Calculations on SrZn2AlGe (I4mm) with LAK yield a calculated electronic band gap of 0.00 eV.